Calculated properties

Task: estimate the DFT-LDA result for orthorhombic Mo2RuCo5 (Amm2) (remark: doubtful: it includes the strain energy of another functional's geometry).
Answer: E_f -0.13 eV/atom

Q: What does r2SCAN meta-GGA give for 2H-AgGaO2 (P63/mmc)?
A: The E_f is -1.45 eV/atom.

Task: estimate the PET-OMat-S (machine-learned potential) result for orthorhombic Hf4Ni4Bi3Sb (Fmm2) (remark: doubtful: it includes the strain energy of another functional's geometry).
Answer: E_f -0.39 eV/atom

Q: What does r2SCAN meta-GGA give for InTi8Sn7F48 (P4/mmm)?
A: The E_f is -3.16 eV/atom.

Q: What does r2SCAN meta-GGA give for monoclinic La3Y3Bi3Te2Se (Cm)?
A: The E_f is -1.53 eV/atom.

Experiment gives Ni2Si (orthorhombic, Pnma) a formation enthalpy of -34.1 kcal/mol, or -0.493 eV/atom (298 K).
Q: What does r2SCAN+rVV10 give for cubic Ni2Si (Fm-3m) (remark: doubtful: it includes the strain energy of another functional's geometry)?
A: The E_f is -0.38 eV/atom.

Q: What does r2SCAN+U give for monoclinic Cu8Fe2O7 (C2)?
A: The E_f is -0.83 eV/atom.

Task: estimate the r2SCAN meta-GGA result for Rb3Co(CN)6 (P21/c).
Answer: E_f -0.23 eV/atom

Task: estimate the r2SCAN+U+rVV10 result for monoclinic NiSbO(PO4) (P21/c).
Answer: E_f -1.90 eV/atom

In the lab, CoSn (P6/mmm) shows a formation enthalpy of -7 kcal/mol (298 K).
Task: estimate the r2SCAN meta-GGA result for CoSn (P6/mmm).
Answer: E_f 0.05 eV/atom

Task: estimate the DFT-LDA result for FeNi2HgN (P4/mmm) (remark: doubtful: it includes the strain energy of another functional's geometry).
Answer: E_f -0.14 eV/atom

Q: What does MACE-MPA-0 (machine-learned potential) give for Ta4Fe2NiPtSn4 (I-4)?
A: The E_f is -0.17 eV/atom.